Computed values

When TiW3Fe8 (space group P3m1, No. 156) is calculated with DFT (r2SCAN), the distance between nearest iron atoms is 2.36 angstrom, the NN W–Fe separation is 2.74 angstrom and the NN Ti–Fe separation is 2.78 angstrom.

When LaGdTl6 (space group P4/mmm, No. 123) is calculated with DFT (r2SCAN), the Gd 4f electron count per atom (filled states) is 7.0, the band center ε_4f − EF of occupied Gd states is -5.97 eV, the Tl 6s electron count per atom (filled states) is 1.4, the band center ε_6s − EF of occupied Tl states is -6.21 eV, the Tl 6p electron count per atom (filled states) is 1.7 and the band center ε_6p − EF of occupied Tl states is -2.56 eV.